DFT results

Compound & Symmetry & Method & Result \\
\hline
V2CoPt & P4/mmm & r²SCAN & abs(m$_{spin}$) on V (SOC) 0.66 μB; abs(m$_{spin}$) on Co (SOC) 1.33 μB \\
tetragonal TlFeBr$_2$F & P4/mmm & r2SCAN+U & abs(m$_{spin}$) on Fe (SOC) 3.36 μB \\